Within r2SCAN meta-GGA, KNaBeH₄ (P6₃) is found to have a unit cell volume of 194.9 Å³, a number of atoms in the cell of 14 and a volume per atom of 13.92 Å³.
cubic CaVO₃ was studied in optB88-vdW (remark: doubtful), where its volume of the unit cell equals 54.33 Å³ and its number of atoms in the cell equals 5.
Within r²SCAN+D3(BJ), AlSe₂ (Pa-3) is found to have a conventional cell volume of 235.0 Å³, a number of formula units Z of 4 and a volume per atom of 19.58 Å³.
Ag2Y (Fd-3m) was studied in GGA-PBE, where its cell volume V (24 atoms) equals 523.0 Å³ and its volume per atom equals 21.79 Å³.
Al₃GaP₂N₂ (Cmc2₁) was studied in PET-MAD-S 1.6+D3(BJ) (machine-learned potential), where its volume of the conventional unit cell equals 472.1 Å³ and its number of formula units Z equals 4.
Na₄Br₃Cl (Pm-3m) was studied in r²SCAN+rVV10, where its volume of the unit cell (8 atoms) equals 197.5 Å³ and its volume per atom equals 24.69 Å³.
TaNbP₂ (P3m1) was studied in GGA-PBE, where its unit cell volume equals 78.69 Å³, its number of formula units Z equals 1 and its volume per atom equals 19.67 Å³.
Within r²SCAN+rVV10, BaIrAl₃ (Imma) is found to have a conventional cell volume (20 atoms) of 441.2 Å³ and a volume per atom of 22.06 Å³.
Ti₄InPbN₂ (P-6m2) was studied in r²SCAN-L, where its unit cell volume (8 atoms) equals 119.5 Å³.
molysite (FeCl3) (R-3) was studied in DFT-LDA (remark: not the ground state), where its unit cell volume (hexagonal axes) equals 498.9 Å³ and its number of formula units Z equals 6.
Au₂Ag₃ (R-3m) was studied in GGA-PBEsol, where its unit-cell volume (hexagonal axes) equals 251.2 Å³, its number of atoms in the cell equals 15 and its volume per atom equals 16.75 Å³.
LaZnN (P4₂/mmc) was studied in BEEF-vdW, where its unit-cell volume (6 atoms) equals 113.0 Å³.